## KRh₂P₂(103) slab [I4/mmm, #139], top layer Rh, then P
r2SCAN results
surface energy: 0.8 J/m2

## CoCu₁₂(110) slab [Im3̄, #204]
PBEsol results
surface energy: 1.7 J/m2

## Fe8Ga [C2/m], (331) surface
r2SCAN results
surface energy: 2.5 J/m2

## AgGaTeSe(110) slab [I2₁2₁2₁, #24]
r2SCAN+rVV10 results
surface energy: 0.4 J/m2

## CuIn(0001) slab [P6/mmm, #191], top layer a half-occupied layer of In, then Cu₃In
r2SCAN results
surface energy: 0.9 J/m2

## Tl3NdSe3 [P21/m], (102) surface
r2SCAN+rVV10 results
surface energy: 0.2 J/m2

## ScPdZn(130) slab [Cmcm, #63]
r2SCAN results
surface energy: 1.3 J/m2

## Ca3Au2Bi2 [Cmmm], (111) surface
r2SCAN results
surface energy: 0.6 J/m2